Simulation summary

## tetragonal Al$_2$RhV [P4/mmm]
r²SCAN results
unscreened Drude plasma frequency ħω_p: 2.64 eV
lowest principal unscreened plasma frequency: 2.55 eV
lowest plasmon frequency: 19.29 eV
LSPR quality factor −ε′/ε″ (λ = 633 nm): 0.02
solar absorptance of an opaque sample: 47 %
visible light transmittance of a 10 nm film: 22 %

## AlInAs$_2$(100) [P$\bar{4}$m2] [zincblende (110)] grown on CuBr(110) [F$\bar{4}$3m]
r2SCAN+rVV10 with HSE06 band edges results
remark: not checked against measurements
ΔE$_v$ (AlInAs$_2$ relative to CuBr): 0.79 eV
ΔE$_c$ (AlInAs$_2$ relative to CuBr): 0.01 eV

## ZnGaON [P1]
r²SCAN results
mean net atomic charge of Zn from Bader analysis: 1.20 e
mean net atomic charge of Ga from Bader analysis: 1.72 e
mean net atomic charge of O from Bader analysis: -1.31 e
mean net atomic charge of N from Bader analysis: -1.61 e

## monoclinic HgCu$_2$SiS$_3$Se [Cm]
r²SCAN results
arithmetic mean of the Voigt and Reuss shear moduli: 28.91 GPa
E$_{Hill}$: 76.93 GPa
Poisson's ratio ν$_H$ in the Hill approximation: 0.331
longitudinal sound speed in the polycrystalline material: 4.555 km/s
transverse elastic wave velocity in the polycrystal: 2.291 km/s

## AlI3Cl4 [Pmn21]
r2SCAN+rVV10 results
Al 3p PDOS per atom integrated over occupied states: 1.5
I 5p PDOS per atom integrated over occupied states: 4.8
band center ε_5p − E$_{VBM}$ of occupied I states: -2.07 eV
Cl 3p PDOS per atom integrated over occupied states: 5.5
band center ε_3p − E$_{VBM}$ of occupied Cl states: -2.15 eV

## cubic Mg$_3$NF$_3$ [Pm$\bar{3}$m], (210) slab, outermost layer MgF$_2$, subsurface Mg$_2$NF, from the bulk band edges
HSE06 results
surface electron affinity (EA): 1.23 eV

## tetragonal ordered Hf$_{0.5}$Ti$_{0.5}$CuSn$_2$ [P4mm]
r²SCAN results
mean imaginary part of the interband dielectric function from 800 to 2500 nm: 32

## GeSb$_2$Te$_4$(0001) [R$\bar{3}$m] on a CaPdF$_6$(01$\bar{1}$2) [R$\bar{3}$] substrate
r2SCAN+rVV10 results
work of interfacial separation: 0.305 J m-2
closest atomic contact across the interface: 2.76 angstrom
interface dipole (ID): -1.24 eV

## cubic Pd$_3$S$_4$ [Fd$\bar{3}$m]
r2SCAN with the coupling to phonons results
Sommerfeld coefficient γ (r2SCAN, SOC-corrected where applicable): 5.47 mJ/(mol K²)

## hexagonal Lu$_2$O$_3$
r²SCAN results
c$_V$(298 K): 0.253 J/g·K

## hexagonal AuSrAs [P6$_3$/mmc], (11$\bar{2}$0) slab, slab thickness = 6.7 Å
HISS results
surface electron affinity (EA): 3.84 eV

## NiPa2O6 [Pnnm]
r2SCAN+U results
ΔE$_{hull}$: 84 meV per atom
ρ: 7.67 g/cm^3
formation energy with SOC: -3.289 eV/atom

## monoclinic Sn$_2$PbCs$_2$Se$_4$ [C2/m]
r2SCAN+rVV10 results
ΔE$_{hull}$: 20 meV per atom
cohesive energy of the solid: 3.37 eV/atom
ρ: 5.59 g/cm^3
formation energy with SOC: -0.853 eV/atom

## cubic InAuTi [F$\bar{4}$3m], (100) slab, outermost layer TiIn, subsurface Au, from the bulk band edges
r²SCAN results
surface ionisation energy: 4.62 eV

## orthorhombic GaPd$_2$Pt [Fmmm]
TM results
remark: doubtful: it includes the strain energy of another functional's geometry
E$_f$: -0.49 eV/atom

## monoclinic VTiMnSe$_2$S$_2$ [Cm]
r²SCAN results
Se 4p PDOS per atom integrated over occupied states: 4.8
band center ε_4p − E$_{VBM}$ of occupied Se states: -3.23 eV
S 3p PDOS per atom integrated over occupied states: 4.7
band center ε_3p − E$_{VBM}$ of occupied S states: -3.81 eV

## triclinic CuKSbCl$_6$ [P1]
r2SCAN+rVV10 results
magnitude of the spin contribution to the copper magnetic moment in the presence of SOC: 0.58 Bohr magnetons

## triclinic V$_2$CaBa$_2$Si$_4$O$_{14}$ [P1]
r2SCAN+U results
m$_h$ at 17° to [100]: 18 mₑ
hole effective mass m$_h$* at 17° from the b* axis: 31 mₑ

## orthorhombic ZrHf$_2$N$_4$ [Pnma]
r2SCAN+rVV10 results
net spin moment: 0.00 μ_B/atom

## trigonal Al$_2$CaSi$_2$ [P$\bar{3}$m1]
r²SCAN results
u$_{rms}$ of Ca along c at 298 K: 0.094 angstrom
Ca RMS displacement ⊥ c at 298 K: 0.095 angstrom
u$_{rms}$ of Al along c at 298 K: 0.092 angstrom
Al RMS displacement ⊥ c at 298 K: 0.086 angstrom
u$_{rms}$ of Si along c at 298 K: 0.086 angstrom
Si RMS displacement ⊥ c at 298 K: 0.082 angstrom

## monoclinic NiSe$_2$ [C2/m], (001) plane strained biaxially by +1.2%
r2SCAN+rVV10 results
DOS within ~0.2 eV of E$_F$: 0.534 states/eV per atom

## B-Ta$_2$O$_5$, substitutional Ti on the Ta site (Ti$_{\mathrm{Ta}}$)
DD-RSH-CAM results
(-/2-) charge transition level above the VBM: 4.27 eV

## rhombohedral MoCrF$_6$ [R$\bar{3}$], (10$\bar{1}$4) slab, outermost layer F, subsurface F and CrMoF$_2$
r2SCAN+U results
magnetization integrated within the sphere around each topmost Cr atom: 3.03 Bohr magnetons
magnetization integrated within the sphere around each topmost Mo atom: 0.99 Bohr magnetons

## BaMg$_2$Sb$_2$(10$\bar{1}$1) [P$\bar{3}$m1] on a BaMg$_2$Bi$_2$(10$\bar{1}$1) [P$\bar{3}$m1] substrate
r2SCAN+rVV10 results
work of interfacial separation: 0.959 J m-2
closest atomic contact across the interface: 2.89 angstrom
interface dipole (ID): -0.0615 eV